Calculated properties

When orthorhombic iodine is calculated with HSEsol, the unit cell volume is 328.5 Å³, the number of atoms in the cell is 8 and the volume per atom is 41.06 Å³.

When RhPt2Zn (Cmmm) is calculated with r2SCAN, the unit cell volume is 114.9 Å³, the number of formula units Z is 2 and the volume per atom is 14.36 Å³.